First-principles data

formula	symmetry	functional	result
AuCoSn2	R3	DFT-PBE	unit cell volume (hexagonal axes, Z = 9) 725.8 Å³
germanium monoxide	Cmce, orthorhombic	DFT (LDA)	unit cell volume 219.8 Å³; number of atoms in the cell 16
cadmium diarsenide	P3̄m1, trigonal	DFT (r2SCAN)	unit cell volume (Z = 1) 66.11 Å³
vanadium dioxide	Fm3̄m, cubic	SCAN+rVV10	unit cell volume 104.1 Å³; number of atoms in the cell 12
tin germanide SnGe₃	R3̄m, rhombohedral	r²SCAN+rVV10	unit cell volume (hexagonal axes) 612.5 Å³; number of formula units Z 6; volume per atom 25.52 Å³
zincblende cadmium telluride	-	SevenNet-0 (machine-learned potential)	unit cell volume 291.4 Å³; number of atoms in the cell 8; volume per atom 36.43 Å³
indium gallium nitride InGaN₂	R3̄m, rhombohedral	DFT-PBEsol	unit cell volume (hexagonal axes) 131.8 Å³; number of formula units Z 3; volume per atom 10.98 Å³
Ni5PbAs	P4/mmm	HISS	unit cell volume 90.39 Å³; number of formula units Z 1
aluminum indium antimonide Al₅InSb₆	P31m, trigonal	DFT (LDA)	unit cell volume 353.9 Å³; number of formula units Z 1
lanthanum germanide La₂Ge	I4/mcm, tetragonal	DFT-PBE	unit cell volume 369.6 Å³; number of formula units Z 4
NiPt2In6	I4/mmm	DFT (r2SCAN)	unit cell volume 380.5 Å³; number of atoms in the cell 18
bcc lithium	-	DFT (LDA)	unit cell volume 37.91 Å³; number of atoms in the cell 2
intermetallic NbCoCu	Imma, orthorhombic	SevenNet-0 (machine-learned potential)	unit cell volume 157.9 Å³; number of atoms in the cell 12
Na2HCl	R-3m	PET-MAD-S 1.6 (machine-learned potential)	unit cell volume (hexagonal axes, Z = 3) 222.0 Å³
A-site-ordered perovskite YbCu₃Mn₄O₁₂	-	r²SCAN+U	unit cell volume (40 atoms) 381.2 Å³
Ba4Zn4SiGePb2	Imm2	r²SCAN+rVV10	unit cell volume 711.8 Å³; number of atoms in the cell 24